Calculated properties

At the DFT-r2SCAN level, Mg4Pt2Au (R-3m) shows a lightness (L*) of 85, a CIE 1976 a* coordinate of 2, a yellowness (b*) of 3 and a C* (CIELAB color) of 4.
At the DFT-r2SCAN level, stillwellite-type BaBAsO5 (remark: signs depend on the cell's orientation) shows a purely electronic Pockels coefficient r41 of 0.00 pm/V and a purely electronic Pockels coefficient r11 of -0.03 pm/V.
According to DFT-r2SCAN, ZrTaNbIr (F-43m) has a formation energy from the elements of -0.4 eV atom⁻¹.
At the DFT-r2SCAN level, the random-alloy phase of (Y0.896Sc0.104)2O3 (Ia-3) shows a volume per atom of 15 Å^3/atom.
According to r2SCAN+SOC, holes in Sr2SnO4 (Cmce) (remark: The holes are so heavy that they may hop rather than move in bands, which the calculation assumes) has a maximum PF/τ at room temperature of 14 ×10¹⁰ W/(m K² s), a maximum PF/τ at 600 K of 18 ×10¹⁰ W/(m K² s) and a maximum PF/τ at 900 K of 19 ×10¹⁰ W/(m K² s).
According to r2SCAN+U, LaUTiO6 (P-31c) has a ΔE to next VB (same spin) of 0.00 eV and an absolute VBM↑–VBM↓ separation of 1.20 eV.
According to DFT-r2SCAN, Sc3Zr3NiTe2 (P-62m) has a Te-site Vzz of -8.49 ×10²¹ V/m² and a ηQ(Te) of 0.00.
At the r2SCAN+U+rVV10 level, CuCoBr4 (I-4) shows an electron density-of-states effective mass of 7.0 m_e, a NC (300 K) of 4.7e+20 cm^-3, an energy separation to the next conduction band of the same spin of 3.66 eV, an energy separation to the opposite-spin conduction band minimum of 2.07 eV, a mh of 2.4 m_e and a DOS effective mass m*_DOS (holes) of 3.6 m_e.
According to DFT-r2SCAN, ScNi2P2 (P-3m1) has an electronic density of states near the Fermi level (within about 0.4 eV) of 0.691 states/eV per atom.
At the DFT-r2SCAN level, Li5Zr3S8 (R-3m) shows an interband contribution to ε2 at 3 eV of 4.3 and an interband contribution to ε2 at 5 eV of 5.9.
At the DFT-r2SCAN level, amorphous Hf37Zr33Sr30 oxynitride with 41% N (remark: a learned potential made the glass) shows a static k value of 19.945.
According to HSE06+SOC, electrons in BaAl(BO3)F2 (P-62c) has a maximum PF/τ at room temperature of 2.8 ×10¹⁰ W/(m K² s), a maximum PF/τ at 600 K of 7.6 ×10¹⁰ W/(m K² s) and a maximum PF/τ at 900 K of 14 ×10¹⁰ W/(m K² s).
According to r2SCAN with HSE06 band edges, a Si_Ga center in ordered In0.25Ga1.75O3 (P-1) (2i, frac. coords. 0.42 0.41 0.79, growth conditions minimizing the defect's E_form) has a defect formation energy at the valence band maximum (q = +1) of -2.97 eV and a defect formation energy at the valence band maximum (q = 0) of 0.94 eV.
At the DFT-r2SCAN level, BaZnH2O2At2 (Cm) shows a lowest optical phonon frequency at Γ (imaginary shown as negative) of -136.5 1/cm.
At the r2SCAN+rVV10 level, C2H5N5 (P3_1) shows a minimum hydrogen–nitrogen bond distance d_min of 1.04 Å, a minimum carbon–hydrogen bond distance d_min of 1.09 Å, a shortest N–N distance of 1.30 Å and a minimum carbon–nitrogen bond distance d_min of 1.33 Å.
According to DFT-PBEsol, ordered SrSe0.25Te0.25S0.5 (Cmmm) has a direction-averaged hole mass mh (harmonic mean) of 0.402 m_e, a G_Hill of 28.91 GPa, an isotropic Young's modulus in the Voigt–Reuss–Hill (VRH) scheme of 71.52 GPa, a highest phonon frequency at q = 0 for the cell used in the calculation of 196.9 1/cm, an excess enthalpy over a mechanical mixture of Cmmm Sr4SeTe3 and Cmmm Sr4SeS3 of 47.20 meV/atom and a ν (Hill average) of 0.237.
At the r2SCAN with HSE06 band edges level, a Cl_O center in BaWTeO5F2 (P2_1/c) (Wyckoff position 4e at (0.27, 0.74, 0.77)) shows a zero-phonon line (ZPL) for hole capture at q = 0 of 2.97 eV, a relaxation energy E_rel (hole capture, initial charge 0) of 0.97 eV, a mean energy of the phonons coupled to hole capture by a centre of charge 0 of 72 meV, a lower bound on the electron–phonon coupling strength (Huang–Rhys S) for hole capture at defect charge 0 of 13.4, a classical barrier height Eb for nonradiative h⁺ capture at q = 0 of 1.04 eV and a PL band maximum ħω_max for radiative capture of a VBM hole in charge state 0 of 2.00 eV.
According to DFT-r2SCAN, Sc2CuSi3 (Fmmm) has a modulus of rigidity of 74 GPa and a Young's modulus (Y) of 182 GPa.
According to r2SCAN+SOC, hole-type charge carriers in β-cadmium diphosphide (P4_32_12) has a thermopower S with 1e+18 carriers/cm³ at 600 K of 704 uV/K, a thermopower S with 1e+19 carriers/cm³ at 600 K of 506 uV/K, a thermopower S with 1e+20 carriers/cm³ at 600 K of 310 uV/K and a thermopower S with 1e+21 carriers/cm³ at 600 K of 127 uV/K.
At the DFT-r2SCAN level, Ca3SnSi2O9 (P2_1/c) shows a convex hull distance ΔE_hull of 0.0 meV/atom, a cohesive energy of the solid of 5.99 eV atom⁻¹, a theoretical density of 3.79 g/cm^3 and a ΔHf (incl. SOC) of -3.028 eV atom⁻¹.
At the DFT-r2SCAN level, MoPd2Au (P4/mmm) shows a mean Bader basin volume V_Bader of Mo of 13.7 Å^3, a mean Bader basin volume V_Bader of Pd of 15.5 Å^3 and a mean Bader basin volume V_Bader of Au of 17.6 Å^3.
According to DFT-HSE06, Ti4PbSiN2 (P-6m2) (in the unit cell of Ti4SnSiN2) has an electronic density of states near the Fermi level (within about 0.2 eV) of 0.474 states/eV per atom.
At the HSE06+BSE level, La2YAlO6 (R-3) (remark: doubtful) shows a ground-state direct-exciton binding energy of 0.587 eV, an energy of the lowest optically active exciton of 5.615 eV and a refractive index n at 589 nm with electron-hole interaction of 2.125.
At the DFT-r2SCAN level, the (201) V2Ru4ZnSn surface (P4/mmm) shows a surface energy γ of 2.6 J/m².
At the DFT-PBEsol level, Al4AuCu (I422) (in the unit cell of Mg4AuCu) (remark: without LO-TO splitting) shows a highest phonon wavenumber at q = 0 (without LO–TO splitting) of 208 1/cm.
According to DFT-r2SCAN, MoSi2 (Pnma) has a C_abs/V of a small sphere in water (400–700 nm) of 3.8 μm²/μm³ and a C_abs/V of a small sphere in water (700–1350 nm) of 1.5 μm²/μm³.
According to DD-RSH-CAM, BaSrTiS4 (P21/m) has a theoretical band gap Eg of 3.9 eV.
According to DFT-r2SCAN, Ca8NiZn2 (C2/m) has a resistivity–mean free path product along the worst axis of 32.2 ×10⁻¹⁶ Ω m² and a spin polarization P of the electric current of -4 %.
According to DFT (LDA), Ni2PdS4 (Cmmm) has a theoretical band gap Eg of 0.0 eV.
According to r2SCAN+U, KFe3(CO3)4 (C2) has a magnetization M of 0.0 μ_B/atom.
At the DFT-r2SCAN level, ScPtCuSn (F-43m) shows an unscreened Drude plasma frequency ħω_p of 3.88 eV, a lowest plasmon energy ħω_pl of 13.96 eV, a −ε1/ε2 at 633 nm of 0.50, a solar absorptance αs (opaque) of 45 %, a daylight transmission at 10 nm thickness of 28 % and an average interband dielectric loss factor ε″ over the 800–2500 nm band of 19.
According to DFT-r2SCAN, Ir5GaAl4 (P4/mmm) has a Bader partial charge averaged over Ir sites of -2.01 e, a Bader partial charge averaged over Ga sites of 0.90 e and a Bader partial charge averaged over Al sites of 2.29 e.